DFT results

Task: estimate the r2SCAN result for rhombohedral AlGaAg$_2$La$_4$ (R$\bar{3}$m).
Answer: Ga 4s orbital occupancy per atom 1.2, Ga 4s-band center vs. E$_F$ (occupied states) -5.81 eV, Ga 4p orbital occupancy per atom 2.3, Ga 4p-band center vs. E$_F$ (occupied states) -1.15 eV, Al 3p orbital occupancy per atom 2.3 and Al 3p-band center vs. E$_F$ (occupied states) -1.18 eV

Q: What does r2SCAN with HSE06 band edges give for a Li$_{Ca}$ center in orthorhombic calcium magnesium silicide (Pnma) (at the chemical potential limit most favorable to the defect)?
A: The formation energy with the Fermi level at midgap is 0.26 eV.

Q: What does r2SCAN+rVV10 give for monoclinic PuAg$_2$Rb$_2$Se$_4$ (C2/m)?
A: The spacing between the uppermost valence band and the next one of like spin is 0.00 eV.

Q: What does r2SCAN give for orthorhombic Ga$_9$Ag$_2$Ca$_3$ (Immm)?
A: The C44 is 51.1 GPa, the C55 is 36.4 GPa and the C66 is 55.2 GPa.

Q: What does r2SCAN give for rhombohedral AlFe$_3$C (R$\bar{3}$m)?
A: The average on-site harmonic force constant for iron is 194 N/m, the average on-site harmonic force constant for aluminum is 98 N/m and the average on-site harmonic force constant for carbon is 328 N/m.

Task: estimate the r2SCAN result for orthorhombic BiAlTi$_6$ (Amm2).
Answer: E$_{form}$ -0.21 eV per atom

Q: What does HSE06 give for rhombohedral ZnCu$_2$IrSc$_4$ (R$\bar{3}$m)?
A: The density of states within about 0.2 eV of the Fermi energy is 0.537 states/eV per atom.

Task: estimate the r2SCAN result for Pt3Ga2Ge (P21/m).
Answer: unscreened Drude ħω_p 4.60 eV, minimum unscreened ħω_p over polarizations 2.97 eV, ħω of the lowest plasmon 17.65 eV, plasmonic quality factor −ε$_1$/ε$_2$ at 633 nm 0.04, solar absorptance α$_s$ (opaque) 42 % and visible light transmittance of a 10 nm film 23 %

Task: estimate the r2SCAN shifted to the HSE06 gap result for tetragonal CdLa$_2$O$_2$S$_2$ (P4$_2$/nmc).
Answer: direct optical absorption onset E$_{onset}$ at 1 μm⁻¹ 3.52 eV, calculated E$_{onset}$ − E$_g$ 0.04 eV, direct optical absorption onset E$_{onset}$ at 10 μm⁻¹ 4.16 eV, optical absorption coefficient for vertical transitions at a wavelength of 589 nm 0.00 per μm and limiting efficiency of a 0.5-micrometre-thick solar cell based on the direct absorption spectrum 1.2 %

Task: estimate the HSE06+BSE result for alpha-vanadium(V) oxide (under biaxial strain of +1% in the (001) plane, other dimensions fixed).
Answer: electron–hole binding energy of the lowest direct excitonic state 1.252 eV and energy of the first bright exciton 2.905 eV

Task: estimate the r2SCAN+U result for monoclinic V$_2$CuBaNa$_2$O$_8$ (C2/c).
Answer: Cu local moment 0.72 Bohr magnetons

Q: What does PBEsol give for orthorhombic NiOsY$_2$Ge$_4$ (Amm2)?
A: The E$_{form}$ is -0.60 eV per atom.

Q: What does rev-vdW-DF2 give for cubic AlRu$_2$Nb (Fm$\bar{3}$m) ((001) in-plane biaxial strain of +1%)?
A: The density of states within about 0.2 eV of the Fermi energy is 0.071 states/eV per atom, the strain energy is 4.057 meV/atom and the mean in-plane stress σ$_∥$ (positive = tensile) is 4.410 GPa.

Task: estimate the r2SCAN result for Mg8Mn (I4/mmm).
Answer: slope of ln(magnetic moment) vs. ln(volume) 0.28 and incompressibility K 40.3 GPa

Task: estimate the r2SCAN result for cubic W$_5$Ta$_3$ (Im$\bar{3}$m).
Answer: lowest zone-centre optic mode frequency (negative when imaginary) 144.5 cm^-1

Task: estimate the r2SCAN+rVV10 result for monoclinic UTl$_3$Se$_4$ (P2/c).
Answer: average QTAIM atomic volume of Tl 31.5 Å3, average QTAIM atomic volume of U 20.2 Å3 and average QTAIM atomic volume of Se 32.8 Å3

Q: What does r2SCAN give for orthorhombic Al$_6$Mn$_2$Hf$_3$ (Pmmn)?
A: The E$_{form}$ is -0.41 eV per atom.

Q: What does r2SCAN+U+rVV10 shifted to the HSE06 gap give for rhombohedral Mn$_3$Tl$_2$CsCl$_9$ (R$\bar{3}$m)?
A: The refractive index perpendicular to the c axis at 589 nm is 1.92 and the RI at 589 nm (along c) is 1.93.

Q: What does r2SCAN+rVV10 give for monoclinic SiN$_2$H$_6$F$_4$ (P2$_1$/c)?
A: The m$_e$* at 5° from [101] is 0.54 mₑ, the m$_e$* at 18° from [10$\bar{1}$] is 0.58 mₑ and the conduction-band effective mass along b is 0.59 mₑ.

Q: What does r2SCAN+U give for monoclinic Mn$_3$La$_2$Sb$_3$O$_{14}$ (C2/m)?
A: The average QTAIM atomic volume of La is 17.6 Å3, the average QTAIM atomic volume of Mn is 10.3 Å3, the average QTAIM atomic volume of Sb is 8.9 Å3 and the average QTAIM atomic volume of O is 13.3 Å3.

Task: estimate the r2SCAN result for triclinic Mo$_6$InSe$_4$S$_4$ (P1).
Answer: plasma frequency ω$_p$ 1.20 eV, root-mean-square Fermi velocity 1.46 ×10⁵ m/s, resistivity–mean free path product (ρλ) 53.4 ×10⁻¹⁶ Ω m², lowest Drude plasma frequency 1.01 eV, plasma frequency along the direction where it is highest 1.41 eV and resistivity–mean free path product along the best axis 40.4 ×10⁻¹⁶ Ω m²

Task: estimate the r2SCAN result for rhombohedral TlLi$_2$NaCl$_6$ (R3).
Answer: Tl 6s orbital occupancy per atom 1.0, thallium 6s band centre (filled states only, valence band top at zero) -5.32 eV, Tl 6p orbital occupancy per atom 1.3, Cl 3p orbital occupancy per atom 5.6 and chlorine 3p band centre (filled states only, valence band top at zero) -1.05 eV

Q: What does r2SCAN+rVV10 give for Fm-3m Cs2ZrCl6(100) on I4/mmm Sr4P2O(001)?
A: The ideal work of separation (W$_{sep}$) is 0.20 J/m^2, the shortest film–substrate distance is 3.19 Å and the interface dipole (ID) is -0.47 eV.

Task: estimate the r2SCAN + SOC result for monoclinic Sc$_2$Se$_2$S (C2/m) (remark: The undoped crystal's own electrons and holes change the coefficient by 10 μV/K or more up to 10¹⁸ per cm³ at 900 K, and the second set's often at heavier doping and lower temperature too. Those values hang on the gap, and on giving electrons and holes the same relaxation time. r2SCAN usually makes a gap too narrow. HSE06 gives these bands a gap of 1.41 eV).
Answer: thermoelectric power of the undoped crystal at 600 K -95 μV K⁻¹ and thermoelectric power of the undoped crystal at 900 K -84 μV K⁻¹